According to r²SCAN and r²SCAN+rVV10, VTaAg₆S₈ in P4̄m2, tetragonal has a refractive index for light polarized perpendicular to the c axis of 2.233 and an index of refraction for c-polarized light of 2.232.

At the DFT-r2SCAN level, Dy3TaO7 in C2221 shows a refractive index for light polarized along the a axis of 2.069, an index of refraction for b-polarized light of 2.072 and an index of refraction for c-polarized light of 2.028.

At the DFT-r2SCAN level, BaAu2F8 in I-4 shows a refractive index for light polarized perpendicular to the c axis of 1.642 and an index of refraction for c-polarized light of 1.542.

According to r²SCAN and r²SCAN+rVV10, SrGeSe2 in Pmc21 has a refractive index for light polarized along the a axis of 3.566, an index of refraction for b-polarized light of 2.950 and an index of refraction for c-polarized light of 2.744.